Computed values

According to MACE-MPA-0+D3(BJ) (machine-learned potential), Bi1 I6 Sb1 (No. 146) has a volume of the unit cell (hexagonal axes, 24 atoms) of 979.9 Å³ and a volume per atom of 40.83 Å³. At the rev-vdW-DF2 level, silver titanium bromide (Ag2TiBr6) (No. 148) shows a volume of the unit cell (hexagonal axes, Z = 3) of 723.2 Å³. At the r²SCAN level, silver mercury sulfide (AgHgS) (No. 63) (remark: doubtful: it relaxed to a cell whose proportions differ from the given one's by over 8%) shows a volume of the unit cell of 312.9 Å³, a number of atoms in the cell of 12 and a volume per atom of 26.07 Å³. At the GGA-PBEsol level, Rb2PdCl4 (rubidium tetrachloropalladate) (No. 123) shows a volume of the unit cell (Z = 1) of 221.6 Å³.